At the r²SCAN level, the tantalum niobium carbide TaNbC [P3m1] (remark: metallic, and in good metals electrons carry most of the heat) shows a bulk over shear modulus of 1.94, a longitudinal sound speed of 6.13 km/s, a transverse sound speed of 3.39 km/s, a mean sound speed of 3.78 km/s, a Debye temperature of 467 K and a minimum lattice thermal conductivity of 1.2 W/(m K).
According to r²SCAN, trilithium arsenide (Li₃As) [P6₃/mmc] has a bulk over shear modulus of 1.14, a longitudinal sound speed of 5.67 km/s, a transverse sound speed of 3.61 km/s, a mean sound speed of 3.97 km/s, a Debye temperature of 469 K and a minimum lattice thermal conductivity of 1.1 W/(m K).